DFT results

Q: What does r²SCAN+rVV10 give for C$_6$H$_8$Cl$_2$N$_2$Pt (P2/c)?
A: The principal EFG component V$_{zz}$ at the N site is -3.33 ×10²¹ V/m², the asymmetry parameter of the electric field gradient at N is 0.88, the absolute value of the nuclear quadrupole coupling constant of nitrogen is 1.64 MHz, the frequency of the uppermost N NQR line is 1.60 MHz, the principal EFG component V$_{zz}$ at the Cl site is 17.3 ×10²¹ V/m² and the asymmetry parameter of the electric field gradient at Cl is 0.19.

Task: estimate the DFT-r2SCAN result for the Y-Pd compound Y$_2$Pd$_3$ (Immm).
Answer: principal EFG component V$_{zz}$ at the Y site -3.64 ×10²¹ V/m² and asymmetry parameter of the electric field gradient at Y 0.86

Q: What does r²SCAN+rVV10 give for the cesium mercury tin bromide Cs$_2$HgSn$_3$Br$_8$ (R3m)?
A: The principal EFG component V$_{zz}$ at the Sn site is 4.41 ×10²¹ V/m² and the asymmetry parameter of the electric field gradient at Sn is 0.46.

Task: estimate the r²SCAN+U result for the francium thallium cobalt fluoride Fr$_2$TlCoF$_6$ (Immm).
Answer: principal EFG component V$_{zz}$ at the Fr site -1.90 ×10²¹ V/m², asymmetry parameter of the electric field gradient at Fr 0.93, principal EFG component V$_{zz}$ at the Tl site -1.98 ×10²¹ V/m², asymmetry parameter of the electric field gradient at Tl 0.43, principal EFG component V$_{zz}$ at the Co site 23.2 ×10²¹ V/m² and asymmetry parameter of the electric field gradient at Co 0.09

Task: estimate the DFT-r2SCAN result for the niobium palladium phosphide NbPdP (Pnma).
Answer: principal EFG component V$_{zz}$ at the Nb site -3.29 ×10²¹ V/m², asymmetry parameter of the electric field gradient at Nb 0.34, absolute value of the nuclear quadrupole coupling constant of niobium 25.4 MHz, frequency of the uppermost Nb NQR line 4.20 MHz, principal EFG component V$_{zz}$ at the P site 2.87 ×10²¹ V/m² and asymmetry parameter of the electric field gradient at P 0.17

Q: What does r²SCAN+U give for Ag2Cu3Cl8 (C2/m)?
A: The principal EFG component V$_{zz}$ at the Ag site is 4.87 ×10²¹ V/m² and the asymmetry parameter of the electric field gradient at Ag is 0.84.

Q: What does DFT-r2SCAN give for the La-Mg-Ga compound LaMgGa (Pnma)?
A: The principal EFG component V$_{zz}$ at the La site is -7.77 ×10²¹ V/m², the asymmetry parameter of the electric field gradient at La is 0.01, the absolute value of the nuclear quadrupole coupling constant of lanthanum is 38.7 MHz, the frequency of the uppermost La NQR line is 8.30 MHz, the principal EFG component V$_{zz}$ at the Mg site is 0.09 ×10²¹ V/m² and the asymmetry parameter of the electric field gradient at Mg is 0.56.

Q: What does DFT-r2SCAN give for the Y-Hf-Zn compound YHf$_2$Zn$_9$ (R-3m)?
A: The principal EFG component V$_{zz}$ at the Y site is -1.14 ×10²¹ V/m², the asymmetry parameter of the electric field gradient at Y is 0.00, the principal EFG component V$_{zz}$ at the Hf site is 6.28 ×10²¹ V/m², the asymmetry parameter of the electric field gradient at Hf is 0.00, the absolute value of the nuclear quadrupole coupling constant of hafnium is 511 MHz and the frequency of the uppermost Hf NQR line is 110 MHz.

Q: What does DFT-r2SCAN give for the Sr-In-Sn compound SrIn$_2$Sn (P2$_1$/m)?
A: The principal EFG component V$_{zz}$ at the Sr site is 1.75 ×10²¹ V/m², the asymmetry parameter of the electric field gradient at Sr is 0.27, the absolute value of the nuclear quadrupole coupling constant of strontium is 12.9 MHz, the frequency of the uppermost Sr NQR line is 2.13 MHz, the principal EFG component V$_{zz}$ at the Sn site is 3.34 ×10²¹ V/m² and the asymmetry parameter of the electric field gradient at Sn is 0.43.

Q: What does DFT-r2SCAN give for the Ba-Rh-Hg compound Ba$_3$Rh$_2$Hg$_2$ (C2/m)?
A: The principal EFG component V$_{zz}$ at the Rh site is -6.07 ×10²¹ V/m² and the asymmetry parameter of the electric field gradient at Rh is 0.21.

Q: What does DFT-r2SCAN give for the Ca-Cu-Zn compound CaCu$_2$Zn$_3$ (P6/mmm)?
A: The principal EFG component V$_{zz}$ at the Ca site is 2.22 ×10²¹ V/m², the asymmetry parameter of the electric field gradient at Ca is 0.00, the absolute value of the nuclear quadrupole coupling constant of calcium is 2.19 MHz, the frequency of the uppermost Ca NQR line is 0.470 MHz, the principal EFG component V$_{zz}$ at the Cu site is -1.18 ×10²¹ V/m² and the asymmetry parameter of the electric field gradient at Cu is 0.00.

Task: estimate the DFT-r2SCAN result for TiRaSi$_2$O$_7$ (P-1).
Answer: principal EFG component V$_{zz}$ at the Ra site 14.2 ×10²¹ V/m², asymmetry parameter of the electric field gradient at Ra 0.41, principal EFG component V$_{zz}$ at the Ti site 2.94 ×10²¹ V/m², asymmetry parameter of the electric field gradient at Ti 0.77, absolute value of the nuclear quadrupole coupling constant of titanium 17.6 MHz and frequency of the uppermost Ti NQR line 3.52 MHz

Q: What does DFT-r2SCAN give for NbPd6Al (P4/mmm)?
A: The principal EFG component V$_{zz}$ at the Nb site is 1.47 ×10²¹ V/m², the asymmetry parameter of the electric field gradient at Nb is 0.00, the absolute value of the nuclear quadrupole coupling constant of niobium is 11.4 MHz, the frequency of the uppermost Nb NQR line is 1.90 MHz and the principal EFG component V$_{zz}$ at the Al site is -0.01 ×10²¹ V/m².

Task: estimate the DFT-r2SCAN result for Mg$_2$Ba$_2$B$_2$TeO$_{10}$ (Cmce).
Answer: principal EFG component V$_{zz}$ at the Ba site -15.0 ×10²¹ V/m², asymmetry parameter of the electric field gradient at Ba 0.71, absolute value of the nuclear quadrupole coupling constant of barium 85.5 MHz, frequency of the uppermost Ba NQR line 46.2 MHz, principal EFG component V$_{zz}$ at the Mg site 0.83 ×10²¹ V/m² and asymmetry parameter of the electric field gradient at Mg 0.68

Task: estimate the DFT-r2SCAN result for the titanium cobalt antimonide Ti$_{10}$CoSb$_5$ (I422).
Answer: principal EFG component V$_{zz}$ at the Co site 2.57 ×10²¹ V/m², asymmetry parameter of the electric field gradient at Co 0.01, absolute value of the nuclear quadrupole coupling constant of cobalt 26.1 MHz and frequency of the uppermost Co NQR line 5.58 MHz

Q: What does DFT-r2SCAN give for the silver bismuth oxide AgBiO$_2$ (P6$_3$/mmc)?
A: The principal EFG component V$_{zz}$ at the O site is 3.88 ×10²¹ V/m², the asymmetry parameter of the electric field gradient at O is 0.00, the absolute value of the nuclear quadrupole coupling constant of oxygen is 2.40 MHz and the frequency of the uppermost O NQR line is 0.721 MHz.